* Sc4Ru2PtSn [R-3m]: r2SCAN meta-GGA DOS(EF) 0.38 per eV per atom
* Fe₂IrSi [Immm]: r2SCAN meta-GGA DOS(EF) 0.41 per eV per atom
* CaPdBi₂ [Cmcm]: r2SCAN+rVV10 DOS(EF) 0.45 per eV per atom
* Ti₅VGa₂ [P-4m2]: r2SCAN meta-GGA DOS(EF) 1.00 per eV per atom
* Ag₄Au₄Te [I4/mmm]: r2SCAN meta-GGA DOS(EF) 0.31 per eV per atom
* La₂Ag₆Al₉ [P6/mmm]: r2SCAN meta-GGA DOS(EF) 0.30 per eV per atom
* SrMoCoP₂ [I-4m2]: r2SCAN meta-GGA DOS(EF) 0.64 per eV per atom
* Y2MgZn6 [P-3m1]: r2SCAN meta-GGA DOS(EF) 0.66 per eV per atom
* Ti₂MnCu [Fm-3m]: r2SCAN meta-GGA DOS(EF) 0.88 per eV per atom
* La8GaSb5 [I-4]: r2SCAN+rVV10 DOS(EF) 1.06 per eV per atom
* TaNi₂P [Pnma]: r2SCAN meta-GGA DOS(EF) 0.19 per eV per atom
* Gd₃Pt₂In₃ [P-62m]: r2SCAN meta-GGA DOS(EF) 0.57 per eV per atom
* LaSc₃ [P-6m2]: r2SCAN meta-GGA DOS(EF) 1.07 per eV per atom
* Ta2NbAl [P4/mmm]: r2SCAN meta-GGA DOS(EF) 0.48 per eV per atom
* CaNi2Ga2B [P4/mmm]: r2SCAN meta-GGA DOS(EF) 0.34 per eV per atom
* Zr3Ni4 [R-3]: r2SCAN meta-GGA DOS(EF) 0.56 per eV per atom